DFT results

| crystal | symmetry | method | signed inversion gap at the r2SCAN level (positive if normal, negative if inverted) [eV] |
|---|---|---|---|
| MoAlB MAB phase | - | r²SCAN with spin-orbit coupling | -0.32 |
| BiSb | C2/m | r²SCAN with spin-orbit coupling | -0.56 |